Compound, Space group, Method, Temperature coefficient of resistance (TCR) at 300 K [% per K], Electrical resistivity at 77 K [uOhm cm], Lowest 8 nm nanowire resistivity among the three axes at 300 K [uOhm cm], Current-weighted carrier mean free path ℓ (300 K) [nm], Drude lifetime τ_D at T = 300 K [fs], Electronic thermal conductivity from the Wiedemann–Franz law at 300 K [W m-1 K-1]
HfSn2, P6222, r2SCAN, 0.35, 3.7, 36, 9.0, 11, 38
HfTa3C4, Pm-3m, PBEsol + spin-orbit coupling, 0.41, 2.3, 22, 5.5, 5.9, 45
Pd4Au3In, I4/mmm, PBEsol + spin-orbit coupling, 0.35, 1.1, 34, 43, 56, 130
antiperovskite Sc3InN, Pm-3m, r2SCAN, 0.42, 1.6, 49, 9.8, 26, 34
PdSe2, Pa-3, r2SCAN, 0.35, 13, 93, 3.8, 5.6, 10
SrLaAg2Ge2, P-3m1, r2SCAN, 0.35, 11, 57, 5.3, 10, 13